We ran MS2 on alpha-Zr in P63/mmc and found that its unit cell volume (2 atoms) is 46.36 Å³.
We ran r2SCAN on Ba1 O6 Sr1 Zr2 in #121 and found that its unit cell volume (20 atoms) is 288.2 Å³.
We ran r2SCAN on CrFeGe in P4/mmm and found that its unit cell volume is 168.4 Å³ and its number of atoms in the cell is 12.
We ran PBE on Al1 Co2 Ti1 in #123 and found that its unit cell volume is 49.54 Å³ and its number of atoms in the cell is 4.
When Y2Te3 in R-3m is calculated with r²SCAN+D4, the unit cell volume (hexagonal axes, 15 atoms) is 525.3 Å³ and the volume per atom is 35.02 Å³.
When rubidium thiocyanate in #8 is calculated with r2SCAN, the unit cell volume is 223.6 Å³ and the number of formula units Z is 2.
When Pd4 Pt1 Sc1 in #65 is calculated with r2SCAN, the unit cell volume (Z = 2) is 185.6 Å³.
We ran PBEsol on Ge3 Si1 in #187 and found that its unit cell volume is 177.3 Å³ and its number of formula units Z is 2.
We ran PET-OMat-S (machine-learned potential) on chromium aluminum carbide in #160 and found that its unit cell volume (hexagonal axes) is 133.1 Å³ and its number of formula units Z is 3.
We ran r2SCAN on B1 In6 in #8 and found that its unit cell volume is 3978 Å³, its number of atoms in the cell is 154 and its volume per atom is 25.83 Å³.
When Cs2 I4 In1 Rb1 in #10 is calculated with r²SCAN+rVV10, the unit cell volume (Z = 1) is 402.8 Å³.
When Br1 Mg1 S2 Sb1 in #12 is calculated with r2SCAN, the unit cell volume (Z = 4) is 476.9 Å³.
When Co1 Sn1 Ti1 in #216 is calculated with vdW-DF-cx, the unit cell volume (Z = 4) is 203.3 Å³.
When 3R-copper indium oxide is calculated with PET-OMAD-S (machine-learned potential), the unit cell volume (hexagonal axes) is 163.8 Å³ and the number of formula units Z is 3.
We ran PBEsol on Na1 P1 Sr1 in #129 and found that its unit cell volume is 192.5 Å³ and its number of atoms in the cell is 6.
When Ba4 Mg1 in #139 is calculated with PBEsol, the unit cell volume is 510.0 Å³ and the number of atoms in the cell is 10.
We ran MACE-MPA-0 (machine-learned potential) on S2 Sc3 in #166 and found that its unit cell volume (hexagonal axes, Z = 3) is 292.6 Å³.
When Al5 V1 in #182 is calculated with MACE-MPA-0 (machine-learned potential), the unit cell volume is 179.9 Å³ and the number of atoms in the cell is 12.
We ran r²SCAN+rVV10 on F6 Ge1 Hg2 in #160 and found that its unit cell volume (hexagonal axes, Z = 3) is 519.2 Å³ and its volume per atom is 19.23 Å³.
When TiMnIrSn in F-43m is calculated with r2SCAN, the unit cell volume (16 atoms) is 254.7 Å³.
We ran r2SCAN on Ca5 Ni1 Zn2 in #69 and found that its unit cell volume (64 atoms) is 1781 Å³.
We ran r²SCAN+rVV10 on Pt1 Rh5 Te12 in #12 and found that its unit cell volume is 905.0 Å³ and its number of atoms in the cell is 36.
When Br1 I1 Li2 in #123 is calculated with PET-OMAD-S (machine-learned potential), the unit cell volume is 91.84 Å³ and the number of formula units Z is 1.
We ran PET-OMat-S (machine-learned potential) on Br5 Cs2 Hf1 I1 in #107 and found that its unit cell volume is 740.8 Å³, its number of atoms in the cell is 18 and its volume per atom is 41.16 Å³.
When Al1 B3 N4 in #187 is calculated with PBE+D3(BJ), the unit cell volume is 81.74 Å³ and the number of atoms in the cell is 8.
We ran r2SCAN on Bi2 O6 S1 in #15 and found that its unit cell volume is 472.3 Å³, its number of atoms in the cell is 36 and its volume per atom is 13.12 Å³.
When L21 TiFe2Ga is calculated with PBEsol, the unit cell volume is 190.2 Å³ and the number of formula units Z is 4.
When B6 Ir1 Ta3 in #59 is calculated with PBE, the unit cell volume (Z = 2) is 197.2 Å³.
We ran PBEsol on B2AsSb in P-4m2 and found that its unit cell volume (Z = 1) is 62.57 Å³.
When Al1 Ga2 Ni2 in #164 is calculated with HSE12, the unit cell volume (5 atoms) is 67.29 Å³ and the volume per atom is 13.46 Å³.
When Cu3 Rb1 S2 in #164 is calculated with r²SCAN+rVV10, the unit cell volume is 143.5 Å³ and the number of atoms in the cell is 6.
When Heusler YAu2In in #225 is calculated with HSE06, the unit cell volume (Z = 4) is 336.3 Å³.